First-principles data

When tetragonal Ba2TiO3F (P4/nmm, tetragonal) is calculated with r2SCAN+U, the energy above hull is 38 meV/atom and the density is 5.71 g/cm³.
When orthorhombic RbAgIBr6 (Imm2, orthorhombic) is calculated with r2SCAN+rVV10, the energy above hull is 78 meV/atom, the cohesive energy is 2.11 eV/atom, the density is 4.26 g/cm³ and the formation energy with spin-orbit coupling is -0.520 eV/atom.